Simulation summary

## Re2MoS4Se2 (space group P-6m2)
HSE06+D3(BJ) results
remark: another spin order may be lower
total magnetic moment per formula unit: 1.80 μB

## ZrSbPS2 (space group R3m)
r²SCAN+rVV10 results
total magnetic moment per formula unit: 0.00 μB